DFT results

| formula | symmetry | method | bulk interlayer spacing [Å] | min. interlayer contact length [Å] |
|---|---|---|---|---|
| copper nickel telluride CuNi2Te3 | No. 11 | r²SCAN+rVV10 | 6.73 | 3.84 |
| C6H4CuN6O2 | No. 11 | r²SCAN+rVV10 | 5.77 | 2.23 |